Computed values

| Formula | Space group | System | Theory | Remark | Result |
|---|---|---|---|---|---|
| RhO$_2$ contact on AlGaN$_2$(0001) | - | - | r2SCAN with HSE06 band edges | this method failed its lab check | electron barrier 1.73 eV; hole barrier 2.46 eV |
| L21 Fe$_2$TiSi | - | - | SCAN | doubtful: it includes the strain energy of another functional's geometry | formation energy -0.62 eV/atom |
| TaNbIr$_2$ | No. 123 | - | r2SCAN | - | field gradient's asymmetry (Ta) 0.00 |
| amorphous Zr90Al10 oxide | - | - | r2SCAN+rVV10 | a learned potential made the glass | mean Born charge (Al) 3.06 e; mean Born charge (O) -2.51 e; mean Born charge (Zr) 5.12 e |
| NaBa3OsO6 | R-3c | - | r2SCAN | - | mean spins with what they induce (Os) 3 μB |
| MgCdZnO3 | P3m1 | -1.5% uniaxial strain along [1-100] | mBJ | - | calculated band gap 2.21 eV |
| Zr5Ni2Pt | I4/mcm | - | r2SCAN | - | colour CIELAB (L*) 79; colour CIELAB (a*) 2; colour CIELAB (b*) 4; colour CIELAB (C*) 4 |
| rhodium(III) fluoride | No. 167 | S$_\text{F}$ defect | r2SCAN with HSE06 band edges | - | unpaired electrons (charge +1) 0.00; unpaired electrons (charge 0) 1 |
| Y$_3$IrO$_6$ | No. 148 | - | r2SCAN | - | nearest neighbours (Ir–O) 2.07 Å; nearest neighbours (Y–O) 2.21 Å |
| spinel cadmium indium oxide | - | - | r2SCAN | - | electronic permittivity 4.38; ionic permittivity 5.95; refractive index 2.09; birefringence 0.000; reflectance below the gap 0.125; electronic polarisability 12.3 Å³ per formula unit |
| aluminium monotelluride | No. 160 | - | r2SCAN+rVV10 | - | density 4.09 g/cm³; energy above competing phases 3 meV/atom; cohesive energy 3.55 eV/atom |
| In0.125Al0.3125Ga0.5625N/Al0.125Ga0.875N on GaN(0001) | - | - | HSE06 with spin–orbit coupling | this method failed a lab check: barrier for holes | hole barrier from the first layer into the second 0.0866 eV |
| BiSb$_3$Te$_6$ | No. 166 | - | r2SCAN+rVV10 | - | exfoliation energy 20.0 meV/Å² |
| C$_3$H$_3$N$_7$O$_3$ | No. 2 | - | HSE06 | - | calculated least direct gap 4.28 eV; calculated band gap with spin-orbit coupling 4.25 eV |
| Ca$_3$Mn$_2$O$_7$ | No. 36 | at 600 K | r2SCAN+U | - | lattice thermal conductivity (a) 2.6 W/(m K); lattice thermal conductivity (b) 2.8 W/(m K); lattice thermal conductivity (c) 3.0 W/(m K) |
| Sr$_2$IrAuIn$_4$ | No. 38 | (010) surface plane, 6.7 Å film | HSE06 | - | calculated band gap 0.00 eV |